Simulation summary

| Formula | Space group | Method | DOS within ~0.2 eV of EF [states/eV per atom] |
|---|---|---|---|
| Ti6O | P-31m | TM | 0.721 |